crystal; symmetry; system; method; remark; result
NaSe2Sm; R-3m, No. 166; Vac_Se; r²SCAN+rVV10 with HSE06 band edges; further charges may be stable; "unpaired electron count at charge +2 0.00; unpaired electron count at charge +1 1; unpaired electron count at charge 0 0.00"
SrAgAsO4; Cmcm; Li on Sr's site; r²SCAN with HSE06 band edges; further charges may be stable; "unpaired electron count at charge 0 1; unpaired electron count at charge -1 0.00"